According to r2SCAN, SrPb₂SnO (P4/mmm) has a unit cell volume (5 atoms) of 128.6 Å³ and a volume per atom of 25.72 Å³.
At the r2SCAN level, Sc2Zn2Al (P4/mbm) shows a unit cell volume (Z = 2) of 183.9 Å³.
According to r²SCAN+D3(BJ), MoWVSe₆ (Cm) has a cell volume V of 366.7 Å³, a number of atoms in the cell of 18 and a volume per atom of 20.37 Å³.
At the r2SCAN level, Tl₃Rh₃NpS₈ (R3̄m) shows a volume of the unit cell (hexagonal axes, Z = 3) of 990.0 Å³.
According to LDA, Ir2TiGa (Fm-3m) has a cell volume (Z = 4) of 223.8 Å³ and a volume per atom of 13.99 Å³.
According to r2SCAN, MgPb2S3 (P3m1) has a volume of the conventional unit cell of 362.2 Å³ and a number of atoms in the cell of 12.
At the r²SCAN+rVV10 level, Y₃Ge₄SiBr (Pmmn) shows a unit-cell volume of 391.0 Å³ and a number of formula units Z of 2.
At the r2SCAN level, Y₂Ni₂Ga (Immm) shows a cell volume (10 atoms) of 183.6 Å³.
According to HSE06, Sr₃Pb₂Nb₄O₁₅ (P3m1) has a unit-cell volume of 320.6 Å³ and a number of atoms in the cell of 24.
According to r2SCAN, Hf2CAs (P63/mmc) has a volume of the unit cell of 126.7 Å³ and a number of formula units Z of 2.
At the HISS level, Sr8RuIr3 (Pm-3m) shows a cell volume V (12 atoms) of 380.1 Å³.
At the PBEsol level, Ti3InO (Cmcm) shows a volume of the unit cell of 291.2 Å³ and a number of atoms in the cell of 20.
According to B3PW91, CaSnSe₂ (P4/mmm) has a cell volume (4 atoms) of 108.1 Å³.
At the HISS+SOC level, Ti₃Fe₅RuSi₃ (Imm2) shows a volume of the unit cell of 272.4 Å³ and a number of formula units Z of 2.
According to LDA, Al₃PSb₂ (I4̄m2) has a unit cell volume (Z = 2) of 307.5 Å³.
At the HSE03 level, Ti₄IrNi₃ (R3̄m) shows a cell volume (hexagonal axes, Z = 3) of 329.8 Å³.